Formula & Space group & Case & Method & Remark & Result \\
\hline
Cd4Sn2S3Te3 & P3m1 & on the lattice of Pb4Sn2S3Te3 & HSE06 & doubtful: a control may not isolate what it is meant to, or may not be quite as described & theoretical minimum vertical band gap 0.405 eV \\
strontium gallium arsenide (Sr$_3$Ga$_2$As$_4$) & No. 15 & - & HSE06 & - & theoretical bandgap 1.35 eV \\
Hf$_2$Nb$_2$CN$_3$ & No. 164 & - & HSE03 & - & N(E) within ~0.2 eV of E$_F$ 0.257 states/eV per atom \\
Li2ReF6 & P42/mnm & - & r2SCAN & - & magnetization M 0.00 μ_B/atom \\
MgNi2V2O8 & Cmce & (110) surface & r2SCAN & - & surface energy σ 1.08 J/m^2 \\
Cu2HgSnTe2Se2 & C2 & - & r²SCAN+rVV10 & may be too low, without LO-TO splitting & highest phonon frequency ω$_{max}$ 224 cm^-1 \\
Mg2B & R3m & - & r2SCAN & metallic, and in good metals electrons carry most of the heat & Pugh ratio (K/G) 1.60; longitudinal speed of sound 7.76 km s⁻¹; transverse sound velocity 4.53 km s⁻¹; average sound speed v$_{avg}$ 5.02 km s⁻¹; Debye temperature θ$_D$ 596 K; theoretical minimum κ$_L$ 1.5 W/m·K \\
Sr$_4$GeN$_4$ & No. 15 & V$_{\mathrm{N}}$ (q = 0) defect & r2SCAN & unsure & change in total cell magnetization due to one vacancy 0.00 μB \\
Al$_4$PAs$_2$Sb & No. 115 & - & MS1 & - & theoretical minimum vertical band gap 1.471 eV \\
BaCr$_4$Sb$_2$O$_{12}$ & No. 87 & - & r²SCAN+U & - & number of 5p electrons per barium atom in filled states 5.9; mean energy of the filled barium 5p states measured from the valence band edge -11.82 eV; number of 3d electrons per chromium atom in filled states 4.1; mean energy of the filled chromium 3d states measured from the valence band edge -2.09 eV; number of 5s electrons per antimony atom in filled states 0.7; mean energy of the filled antimony 5s states measured from the valence band edge -8.57 eV \\
In$_5$As$_3$O$_3$ & No. 25 & - & PBEsol & - & average volume per atom 25.3 Å³ per atom \\
C8H8Ag2CoN6O11 & P-1 & - & r²SCAN+rVV10 & - & theoretical bandgap 1.79 eV \\
Ca2Al2O5 & Ima2 & - & GW (G₀W₀@r²SCAN) & - & theoretical bandgap 6.40 eV \\
Y-Pd-Zn compound Y$_2$PdZn$_{16}$ & No. 160 & - & r2SCAN & - & NN Zn–Zn separation 2.53 Å; Pd–Zn nearest-neighbor distance 2.61 Å; Y–Zn nearest-neighbor distance 3.05 Å; Y–Pd nearest-neighbor distance 3.08 Å \\
Dy-Ga compound DyGa & No. 63 & - & r2SCAN & - & worst-axis resistivity scaling figure of merit ρ$_0$ × λ 30.4 ×10⁻¹⁶ Ω m²; charge-current spin polarization P$_j$ 37 % \\
Ba2ScBiO6 & Fm-3m & Sn substituting for Bi, 1 in 4 & r2SCAN & doubtful & total spin moment m$_s$ of the cell 0.328 μB; max. atomic spin moment m$_s$ 0.026 μB \\